Simulation summary

rev-vdW-DF2 gives monoclinic HgPb2Br4 (No. 12) a unit cell volume (14 atoms) of 546.0 Å³ and a volume per atom of 39.00 Å³.
DFT (LDA) gives tetragonal Hf4RhPd (No. 123) a unit cell volume of 107.7 Å³ and a number of atoms in the cell of 6.
DFT-PBEsol gives tetragonal Ti6AlInN2 (No. 123) a unit cell volume of 139.7 Å³ and a number of formula units Z of 1.
MACE-MPA-0 (machine-learned potential) gives tetragonal AlSnS2 (No. 140) a unit cell volume (16 atoms) of 381.9 Å³.
DFT-r2SCAN gives cubic TiTa3 (No. 223) a unit cell volume of 143.9 Å³ and a number of formula units Z of 2.
rev-vdW-DF2 gives Hf2Zr2S5Te3 (Pm) a unit cell volume of 306.6 Å³ and a number of formula units Z of 1.
DFT-r2SCAN predicts that monoclinic ZnMg2S2Se (No. 5) has a unit cell volume (Z = 2) of 225.0 Å³.
PET-OMAD-S (machine-learned potential) predicts that tetragonal PtZn3 (No. 139) has a unit cell volume (8 atoms) of 109.6 Å³.
PET-OMat-S (machine-learned potential) predicts that tetragonal NaBiGe2P4 (No. 82) has a unit cell volume of 389.3 Å³, a number of formula units Z of 2 and a volume per atom of 24.33 Å³.
r²SCAN+U predicts that orthorhombic AlCrF5 (No. 71) has a unit cell volume of 167.6 Å³ and a number of atoms in the cell of 14.
DFT-HSE06 predicts that rhombohedral Cd8S3Se5 (No. 160) has a unit cell volume (hexagonal axes) of 1327 Å³ and a number of atoms in the cell of 48.
DFT-r2SCAN gives Y2MgGa2 (P4/mbm) a unit cell volume of 233.4 Å³ and a number of formula units Z of 2.
r²SCANh predicts that orthorhombic osmium diboride (No. 59) has a unit cell volume (Z = 2) of 54.48 Å³.
DFT-PBEsol predicts that tetragonal NdNi2Si2 (No. 139) has a unit cell volume of 153.0 Å³ and a number of formula units Z of 2.
MACE-MPA-0 (machine-learned potential) predicts that orthorhombic K4Au4SeS7 (No. 44) has a unit cell volume of 874.2 Å³ and a number of formula units Z of 2.
DFT-r2SCAN gives LuPtSn (F-43m) a unit cell volume (12 atoms) of 277.7 Å³.